{"compound": "Rb₃Ta(O₂)₄", "space_group": "I-42m", "system": "(110) surface plane, a half layer of Rb termination above O", "method": "r2SCAN", "surface energy [J/m²]": 0.39}